crystal & space group & method & mean first-shell distance at the Br site [Å] \\
\hline
Hg$_{3}$NBr$_{3}$ & Pm, monoclinic & hybrid DFT (HSE06) & 2.940 \\